Within r2SCAN+rVV10, for the best-conducting or the mean polarisation, LiPbSb2 [P4/mmm] is found to have an energy of the first plasmon for the polarisation of highest conductivity or averaged over polarisations of 4.67 eV. AuPd2In [P-3m1, #164] was studied in PET-OMAD-S (machine-learned potential) (remark: without LO-TO splitting), where its maximum zone-center phonon frequency (no LO-TO splitting) equals 218 1/cm. Within r2SCAN meta-GGA, HgZn3 [Cmcm] is found to have a magnetic moment of 0.00 μB/atom. rock-salt ScSe [Fm-3m, #225] was studied in DFT (PBEsol) (remark: doubtful), where its room-temperature resistivity equals 49.9 μΩ cm. LiCu2PS4 [Pmn2_1, #31] was studied in DFT (PBE), where its volumetric mass density equals 3.32 g/cm^3, its formation energy ΔE_cp relative to the most competing phases equals -11 meV/atom and its cohesive energy (E_coh) equals 3.56 eV atom⁻¹. K4SrSe2F2 [P4/mmm, #123] was studied in PBE+D3(BJ), where its lattice constant a equals 4.704 angstrom. HfNbC2 [P-3m1, #164] (on the lattice of TaNbC2) was studied in DFT (PBEsol), where its ρλ figure of merit for basal-plane transport equals 11.04 10⁻¹⁶ Ω m² and its ρ_0λ along c equals 15.86 10⁻¹⁶ Ω m². In the lab, ReB2 (P63/mmc) shows a density of 12.68 g/cm³ (hexagonal, theoretical density). hexagonal ReB2 was studied in r2SCAN meta-GGA, where its volumetric mass density equals 12.67 g/cm^3, its cohesive energy (E_coh) equals 7.10 eV atom⁻¹ and its density of states at the Fermi energy equals 0.20 per eV per atom. Experimentally, LaTe (Fm-3m) has a linear thermal expansion coefficient of 18 10⁻⁶/K (293 to 573 K, X-ray). LaTe [Fm-3m, #225] was studied in PET-OMat, quasi-harmonic to first order, on a structure that the potential relaxed and DFT didn't, where its MLIP-predicted CLTE at room temperature, averaged over the three axes equals 12.6 10⁻⁶/K, its average coefficient of linear thermal expansion between 300 and 1000 K from a machine-learned interatomic potential equals 12.8 10⁻⁶/K, its Grüneisen γ (300 K, ML potential) equals 1.68, its α_V K_T (300 K, ML potential) equals 2.00 MPa/K, its linear thermal expansion coefficient along the a axis at room temperature from a machine-learning potential equals 12.6 10⁻⁶/K and its α_b (300 K, MLIP) equals 12.6 10⁻⁶/K. antiperovskite La3SnC was studied in r2SCAN meta-GGA, where its magnetic moment equals 0.00 μB/atom. Within r2SCAN meta-GGA, Li8Tc [R-3, #148] (no spin) is found to have a formation enthalpy of 0.31 eV atom⁻¹. An atomically thin sheet of Al8Te2Se3S3 [Cm, #8] (1 layer) was studied in r2SCAN+D3(BJ), where its mean NN distance equals 2.423 angstrom, its geometric thickness (center to center of the outermost atoms) equals 5.234 angstrom, its lattice constant a equals 3.762 angstrom and its b-axis lattice constant equals 12.97 angstrom.